- C15 NaPt2: r²SCAN unit cell volume (Z = 8) 422.9 Å³, volume per atom 17.62 Å³
- fluorite-type PbO2: r²SCAN unit-cell volume 151.4 Å³, number of formula units Z 4
- C (space group #227): SCAN volume of the unit cell 44.80 Å³, number of atoms in the cell 8, volume per atom 5.600 Å³
- alpha-RbN3 (space group I4/mcm): r2SCAN+rVV10 unit-cell volume (16 atoms) 287.5 Å³
- Sr2IrO4 (space group #139): r²SCAN unit cell volume 193.9 Å³, number of formula units Z 2
- CaPbZr2O6 (space group P4/mmm): PBEsol cell volume (10 atoms) 139.6 Å³
- Y4HfZrAs5P (space group #8): r²SCAN unit cell volume 540.5 Å³, number of atoms in the cell 24
- AuAs2P (space group I-42d): r2SCAN+rVV10 cell volume V (Z = 4) 356.6 Å³
- Ca2La2O5 (space group #12): r²SCAN unit cell volume 305.3 Å³, number of atoms in the cell 18
- C4F6 (space group R-3m): LDA unit cell volume (hexagonal axes) 361.8 Å³, number of formula units Z 3
- W2NiPt (space group Pmmm): PBEsol cell volume V (4 atoms) 56.50 Å³
- Zn2InSbO6 (space group #146): r²SCAN unit cell volume (hexagonal axes, 30 atoms) 339.9 Å³, volume per atom 11.33 Å³
- NaMoIn2F6 (space group #139): MACE-MPA-0 (machine-learned potential) cell volume (20 atoms) 361.5 Å³, volume per atom 18.08 Å³
- MgLaAu2Zn2 (space group C2/m): PBEsol unit cell volume 238.8 Å³, number of atoms in the cell 12
- MgZnAsCl (space group #156): PBE+D3(BJ) volume of the unit cell (4 atoms) 96.20 Å³, volume per atom 24.05 Å³
- rock-salt TiN (space group #225): GFN1-xTB (tight binding) volume of the conventional unit cell 73.40 Å³, number of atoms in the cell 8
- C15 ZrW2: EAM (force field) unit cell volume (Z = 8) 444.3 Å³
- MnAu2 (space group #139): HSE06 unit-cell volume (6 atoms) 102.8 Å³
- Mg3Al2SiO8 (space group #8): r²SCAN volume of the conventional unit cell 276.6 Å³, number of atoms in the cell 28
- Hf2TiNb2N5 (space group #160): PET-OMat-S (machine-learned potential) volume of the conventional unit cell (hexagonal axes, 30 atoms) 331.4 Å³
- MnFe2PtCo2 (space group #65): PET-OMat-S (machine-learned potential) cell volume V (Z = 2) 153.0 Å³
- zinc-blende GaP (space group #216): PBE+D3 unit cell volume (Z = 4) 166.4 Å³, volume per atom 20.80 Å³
- EuCoO3 (space group Pnma): r2SCAN+U unit-cell volume 212.2 Å³, number of formula units Z 4
- hexagonal ZnS: MACE-MPA-0 (machine-learned potential) unit cell volume 81.09 Å³, number of atoms in the cell 4
- Cs3MnI5 (space group I4/mcm): r2SCAN+U+rVV10 unit cell volume (36 atoms) 1666 Å³, volume per atom 46.29 Å³
- KB12N12(N3) (space group P1): r2SCAN+rVV10 volume of the unit cell (28 atoms) 303.0 Å³, volume per atom 10.82 Å³
- Nb2RuCu3 (space group #194): PBEsol volume of the unit cell (12 atoms) 165.2 Å³, volume per atom 13.77 Å³
- VNi5 (space group Cmmm): SevenNet-0 (machine-learned potential) unit cell volume 131.6 Å³, number of formula units Z 2
- ZrNbC2 (space group #123): PBE conventional cell volume 48.35 Å³, number of atoms in the cell 4
- LaAlO3 (space group #74): r²SCAN volume of the unit cell 217.6 Å³, number of formula units Z 4
- MnAu8 (space group I4/mmm): r²SCAN unit cell volume 311.8 Å³, number of atoms in the cell 18
- OsNi6Cu (space group #123): r²SCAN volume of the conventional unit cell (Z = 1) 87.88 Å³, volume per atom 10.98 Å³